| formula | functional | remark | result |
|---|---|---|---|
| MgGeN2 (010) [Pna21]/CaP (10-10) [P-62m] | r²SCAN+rVV10 with HSE06 band edges | - | ΔE_v (MgGeN2 relative to CaP) -1.75 eV; ΔE_c (MgGeN2 relative to CaP) 1.39 eV |
| ScAlO3 (100) [Pnma]/Y2Ti2O7 (110) [Fd-3m] | r²SCAN+rVV10 with HSE06 band edges | - | ΔE_v (ScAlO3 relative to Y2Ti2O7) -0.451 eV; ΔE_c (ScAlO3 relative to Y2Ti2O7) 1.58 eV |
| Al2O3 (01-12) [R-3c]/Ba2HfS4 (001) [I4/mmm] | r²SCAN+rVV10 with HSE06 band edges | - | ΔE_v (Al2O3 relative to Ba2HfS4) -2.17 eV; ΔE_c (Al2O3 relative to Ba2HfS4) 4.41 eV |
| MgB4 (101) [Pnma]/Rb2P3 (011) [Fmmm] | r²SCAN+rVV10 with HSE06 band edges | - | ΔE_v (MgB4 relative to Rb2P3) 0.851 eV; ΔE_c (MgB4 relative to Rb2P3) 0.168 eV |
| PbSe (110) [Fm-3m]/GeTe (11-20) [R3m], fit 2 | r²SCAN+rVV10 with HSE06 band edges | - | ΔE_v (PbSe relative to GeTe) -0.289 eV; ΔE_c (PbSe relative to GeTe) -0.684 eV |
| P4mm PbTiO3(100) on P-3m1 Nd2O3(0001) | r²SCAN+rVV10 with HSE06 band edges | 4f levels left out | ΔE_v (PbTiO3 relative to Nd2O3) 0.407 eV; ΔE_c (PbTiO3 relative to Nd2O3) -2.01 eV |
| ZnSnAs2 (100) [I-42d]/CdS (100) [F-43m], fit 2 | r²SCAN+rVV10 | not checked against measurements | ΔE_v (ZnSnAs2 relative to CdS) 1.03 eV; ΔE_c (ZnSnAs2 relative to CdS) -0.21 eV |
| InGaAs2 (112) [P-4m2] [zincblende (110)]/Ge (110) [Fd-3m], fit 3 | r²SCAN+rVV10 | not checked against measurements | ΔE_v (InGaAs2 relative to Ge) -0.40 eV; ΔE_c (InGaAs2 relative to Ge) -0.53 eV |
| CaMoO4 (001) [I41/a]/Sr2Sn (100) [Pnma] | r²SCAN+rVV10 with HSE06 band edges | - | ΔE_v (CaMoO4 relative to Sr2Sn) -4.54 eV; ΔE_c (CaMoO4 relative to Sr2Sn) -0.24 eV |
| BaPdS2 (110) [Cmcm]/MgI2 (0001) [P-3m1] | r²SCAN+rVV10 with HSE06 band edges | - | ΔE_v (BaPdS2 relative to MgI2) 2.70 eV; ΔE_c (BaPdS2 relative to MgI2) -0.235 eV |
| YScO3 (110) [Pnma]/AlInN2 (010) [Pmc21] [wurtzite (10-10)] | r²SCAN+rVV10 with HSE06 band edges | - | ΔE_v (YScO3 relative to AlInN2) -1.78 eV; ΔE_c (YScO3 relative to AlInN2) 2.00 eV |
| Rb2PtS2 (001) [Immm]/SnO2 (100) [P42/mnm] | r²SCAN+rVV10 with HSE06 band edges | - | ΔE_v (Rb2PtS2 relative to SnO2) 3.05 eV; ΔE_c (Rb2PtS2 relative to SnO2) 2.61 eV |
| ScPtSb (110) [F-43m]/InS (010) [Pnnm], fit 2 | r²SCAN+rVV10 with HSE06 band edges | - | ΔE_v (ScPtSb relative to InS) 1.43 eV; ΔE_c (ScPtSb relative to InS) 0.324 eV |
| AlGaAs2 (100) [P-4m2] [zincblende (110)]/NbBO4 (100) [I41/amd] | r²SCAN+rVV10 with HSE06 band edges | - | ΔE_v (AlGaAs2 relative to NbBO4) 3.39 eV; ΔE_c (AlGaAs2 relative to NbBO4) 0.83 eV |
| BaAl2O4 (0001) [P6322]/K3Bi (0001) [P63/mmc] | r²SCAN+rVV10 with HSE06 band edges | - | ΔE_v (BaAl2O4 relative to K3Bi) -3.65 eV; ΔE_c (BaAl2O4 relative to K3Bi) 1.82 eV |
| F-43m CuBr(100) on I-42d ZnSnP2(100), fit 2 | r²SCAN+rVV10 with dielectric-dependent hybrid r²SCAN band edges | not checked against measurements | ΔE_v (CuBr relative to ZnSnP2) -0.16 eV; ΔE_c (CuBr relative to ZnSnP2) 0.73 eV |